{"formula": "Ba2MgThSe5", "sg": "Cmc21", "xc": "r2SCAN+rVV10", "nearest neighbours (Mg–Se) [Å]": 2.51, "nearest neighbours (Th–Se) [Å]": 2.89, "nearest neighbours (Ba–Se) [Å]": 3.19}
{"formula": "Ca2GaBiSb", "sg": "Pmmn", "xc": "r2SCAN+rVV10", "nearest neighbours (Ga–Sb) [Å]": 2.65, "nearest neighbours (Ga–Bi) [Å]": 2.77, "nearest neighbours (Ca–Sb) [Å]": 3.25}
{"formula": "hexagonal Sc3Ni11Ge4", "sg": "#194", "xc": "r²SCAN", "nearest neighbours (Ni–Ge) [Å]": 2.27, "nearest neighbours (Sc–Ge) [Å]": 2.73}
{"formula": "NbV2Pt", "sg": "P42/mmc", "xc": "r²SCAN", "nearest neighbours (V–V) [Å]": 2.45, "nearest neighbours (Nb–Nb) [Å]": 2.51, "nearest neighbours (V–Pt) [Å]": 2.75}
{"formula": "orthorhombic K3NaTe4", "sg": "#71", "xc": "r2SCAN+rVV10", "nearest neighbours (Te–Te) [Å]": 2.78, "nearest neighbours (Na–Te) [Å]": 3.04, "nearest neighbours (K–Te) [Å]": 3.53}
{"formula": "tetragonal ScRh2Sn", "sg": "#123", "xc": "r²SCAN", "nearest neighbours (Rh–Sn) [Å]": 2.79, "nearest neighbours (Sc–Rh) [Å]": 2.79}
{"formula": "orthorhombic La4FeO8", "sg": "#65", "xc": "r2SCAN+U", "nearest neighbours (Fe–O) [Å]": 1.80, "nearest neighbours (La–O) [Å]": 2.29}
{"formula": "orthorhombic MgSi", "sg": "#63", "xc": "r²SCAN", "nearest neighbours (Si–Si) [Å]": 2.39, "nearest neighbours (Mg–Si) [Å]": 2.75}